[r2SCAN meta-GGA] Hg₅Se₄Te [R3m]: volume of the unit cell (hexagonal axes) = 921.4 Å³, number of formula units Z = 3, volume per atom = 30.71 Å³
[DFT (PBEsol)] ZrPdLi [Fmm2]: volume of the unit cell (12 atoms) = 199.3 Å³
[HSE06 hybrid DFT] Nd3CuSnS7 [P63]: volume of the unit cell (Z = 2) = 544.6 Å³
[r2SCAN+rVV10] Sc₂InCl₂F₅ [Amm2]: volume of the unit cell (Z = 2) = 411.4 Å³
[r2SCAN+rVV10] FeBi₂F₈ [C2/m]: volume of the unit cell (22 atoms) = 314.3 Å³, volume per atom = 14.29 Å³
[rVV10] Sr₂SnI₆ [C2/m]: volume of the unit cell = 791.3 Å³, number of atoms in the cell = 18
[Stillinger-Weber (force field)] Cd₂ZnS₂Se [Imm2]: volume of the unit cell (Z = 2) = 289.4 Å³
[DFT (PBEsol)] TlNaI₂ [P4/mmm]: volume of the unit cell = 134.2 Å³, number of formula units Z = 1